First-principles data

Crystal  Space group  Theory  Remark  Result
Ni$_2$ZnSb  Fm-3m  SCAN  -  volume of the unit cell 214.8 Å³; number of atoms in the cell 16
TaPtCuZn  F-43m  HSE  -  volume of the unit cell (Z = 4) 235.7 Å³
Li$_2$RhAl  F-43m  PET-MAD-S 1.6 (machine-learned potential)  -  volume of the unit cell (Z = 4) 211.4 Å³; volume per atom 13.21 Å³
WZrSe4  Cmm2  GFN1-xTB (tight binding)  doubtful: it relaxed to a cell whose proportions differ from the given one's by over 8%  volume of the unit cell (Z = 2) 255.2 Å³; volume per atom 21.27 Å³
Pt$_3$Pb$_7$  Im-3m  r²SCAN  -  volume of the unit cell (Z = 4) 1021 Å³; volume per atom 25.52 Å³
BiAuSe2  P-3m1  HSEsol  -  volume of the unit cell (Z = 1) 95.92 Å³; volume per atom 23.98 Å³
Be(NH$_2$)Br  P222$_1$  r2SCAN+rVV10  -  volume of the unit cell (Z = 2) 124.3 Å³; volume per atom 12.43 Å³
Cs$_6$Ag$_3$AuI$_2$  C2  SevenNet-l3i5 (machine-learned potential)  -  volume of the unit cell 1381 Å³; number of formula units Z 2
Ca$_2$C$_2$At  C2/c  GGA-PBEsol  -  volume of the unit cell (20 atoms) 448.5 Å³
Mg$_3$Hg$_4$Se$_2$Te$_5$  R3m  SevenNet-0 (machine-learned potential)  -  volume of the unit cell (hexagonal axes, Z = 3) 1411 Å³
lead monoselenide  P6$_3$/mmc  SevenNet-0 (machine-learned potential)  -  volume of the unit cell (Z = 2) 149.2 Å³
Sc$_2$PdCu  P4/mmm  AM05  -  volume of the unit cell 68.31 Å³; number of formula units Z 1; volume per atom 17.08 Å³
Sc$_3$HfTi$_2$P$_6$  C2/m  GGA-PBEsol  -  volume of the unit cell 404.1 Å³; number of atoms in the cell 24
monoclinic samarium sesquioxide  -  HSE06+D3  -  volume of the unit cell 434.7 Å³; number of formula units Z 6
Mo$_4$Se$_5$STe$_2$  P1  HSE06+D3(BJ)  -  volume of the unit cell 235.8 Å³; number of formula units Z 1
SrY$_3$Mg$_4$  P4/mmm  r²SCAN  -  volume of the unit cell (8 atoms) 237.0 Å³